Computed values

With r2SCAN, we obtain for K3NpO2F5 in I41/a a unit cell volume (Z = 8) of 1491 Å³. With r2SCAN, we obtain for Ca2MgPd3Al4 in P-4m2 a cell volume of 196.2 Å³ and a number of atoms in the cell of 10. With r2SCAN, we obtain for TaRuAs in F-43m a unit cell volume (Z = 4) of 209.0 Å³. Calculations on 3C-SiC in F-43m with PBE yield a cell volume (Z = 4) of 84.40 Å³ and a volume per atom of 10.55 Å³.